RePO$_5$ (C2/c, #15)
functional: r2SCAN shifted to the HSE06 gap
refractive index at long wavelengths: 2.98
electronic permittivity: 8.88
refractive index at 589 nm: 3.43
birefringence at long wavelengths: 0.873
birefringence at 589 nm: 2.022
onset of direct absorption at 1 per μm: 1.14 eV

Fe2Ni3 (R-3m)
functional: r2SCAN
energy of formation: 0.0 eV/atom

Cu2SiS3 (Cmc21)
functional: r2SCAN
mean linear thermal expansion at 300 K: 11.3 ppm/K
mean linear thermal expansion from 300 to 1000 K: 12.4 ppm/K
fully quasi harmonic thermal expansion at 300 K: 11.9 ppm/K
mean Gruneisen parameter at 300 K: 1.40
thermal pressure at 300 K: 2.9 MPa/K
zero point swelling: 0.68 % of volume

I-42d ZnGeP2(110) on I-42d CuAlSe2(110)
functional: r2SCAN+rVV10 with HSE06 band edges
remark: not checked against measurements
valence offset (film less substrate): 0.33 eV
conduction offset (film less substrate): -0.12 eV

Ti$_3$VS$_4$ (P2/m, #10)
functional: r2SCAN
mean Bader basin volume (Ti): 10.1 Å³
mean Bader basin volume (V): 10.4 Å³
mean Bader basin volume (S): 20.4 Å³

MoO$_3$ (P6$_3$/m, #176), self-trapped hole polaron
functional: r2SCAN
trapping energy: 0.67 eV
level above valence band: 1.80 eV
distortion energy: 1.13 eV

AuSbO$_2$ (P6$_3$/mmc, #194)
functional: optB88-vdW
volume: 18 Å³/atom

Tl$_2$Ag$_2$PuSe$_4$ (C2/m, #12)
functional: r2SCAN+rVV10
mean Bader basin volume (Tl): 29.7 Å³
mean Bader basin volume (Ag): 19.1 Å³
mean Bader basin volume (Pu): 19.9 Å³
mean Bader basin volume (Se): 29.3 Å³

ZnIn2TeS3 (P1)
functional: r2SCAN+rVV10 shifted to the HSE06 gap
refractive index at long wavelengths: 2.53
electronic permittivity: 6.39
refractive index at 589 nm: 2.80
birefringence at long wavelengths: 0.050
birefringence at 589 nm: 0.147
onset of direct absorption at 1 per μm: 2.15 eV

BaAgScS$_3$ (P2$_1$/m, #11)
functional: r2SCAN + SOC
remark: The undoped crystal's own electrons and holes change the coefficient by 10 μV/K or more up to 10¹⁸ per cm³ at 900 K, and the second set's often at heavier doping and lower temperature too. Those values hang on the gap, and on giving electrons and holes the same relaxation time. r2SCAN usually makes a gap too narrow. HSE06 gives these bands a gap of 1.66 eV
undoped conductivity over relaxation time (600 K): 0.00021 ×10¹⁸ per Ω m s
undoped conductivity over relaxation time (900 K): 0.011 ×10¹⁸ per Ω m s

Ni3Bi2Te2 (C2/m)
functional: r2SCAN+rVV10
exfoliation energy: 30.9 meV/Å²
exfoliation energy: 98 meV/atom
exfoliation energy from a better stacking: 32.4 meV/Å²
layer states at Fermi level: 0.68 per eV per atom
layer work function: 4.24 eV

Cs$_2$MnBr$_4$ (100) surface (Pnma, #62), Cs-terminated, with Br and Cs beneath, from the bulk band edges
functional: HSE06
surface electron affinity: 0.9 eV

face-centered tetragonal In
functional: r2SCAN
resistivity rise at 300 K: 0.34 % per K
resistivity at 77 K: 2.4 μΩ cm
resistivity of 8nm wire along best of three axes at 300 K: 18 μΩ cm
current weighted mean free path at 300 K: 7.7 nm
Drude lifetime at 300 K: 4.3 fs
electronic thermal conductivity by Wiedemann Franz at 300 K: 72 W/(m K)

Sc$_2$Pd$_2$Ge$_3$ (Cmcm, #63)
functional: r2SCAN
field gradient Vzz (Pd): -2.17 ×10²¹ V/m²
field gradient's asymmetry (Pd): 0.41
quadrupole coupling size (Pd): 34.6 MHz
highest NQR line (Pd): 10.1 MHz

ordered ScTe$_{0.5}$Se$_{0.5}$ (P$\bar{6}$m2, #187)
functional: r2SCAN
colour CIELAB (L*): 56
colour CIELAB (a*): 11
colour CIELAB (b*): 4
colour CIELAB (C*): 12

GaSb (Pa$\bar{3}$, #205), -0.8% biaxial strain in the (111) plane
functional: PBEsol
density of states within about 0.4 eV of the Fermi level: 0.206 states/eV per atom
energy relative to the unstrained cell: 1.221 meV/atom
mean in-plane stress, positive in tension: -0.851 GPa